Computed values

crystal & symmetry & method & remark & net moment [μB per formula unit] \\
\hline
orthorhombic Na$_{2}$ZnS$_{2}$ & #72 & DFT-r2SCAN & - & 0.00 \\
SrMgPF & C2/m & DFT-r2SCAN & - & 0.00 \\
Co2PtS3 & P63/mcm & r2SCAN+rVV10 & - & 0.00 \\
pyrite-type CdS$_{2}$ & #205 & DFT-r2SCAN & - & 0.00 \\
triclinic BaCrMoTe$_{4}$ & #1 & DFT-r2SCAN & the magnetic order is undecided & 2.84 \\
triclinic La$_{2}$GdAl$_{3}$Te$_{6}$ & #1 & TPSSh & another spin order may be lower & 7.00 \\
Be2PN3 & Cmc21 & r2SCAN+rVV10 & - & 0.00 \\
rhombohedral NiMnF$_{6}$ & #148 & r2SCAN+U & - & 5.00 \\
orthorhombic Ta$_{6}$V$_{2}$CrCo$_{3}$ & #71 & DFT-r2SCAN & doubtful; another spin order may be lower & 1.37 \\
rhombohedral rhenium tribromide & #166 & r2SCAN+rVV10 & - & 0.00 \\
KHCO2 & Cmcm & DFT-r2SCAN & - & 0.00 \\
trigonal Be$_{2}$ZnP$_{2}$ & #164 & DFT-r2SCAN & - & 0.00 \\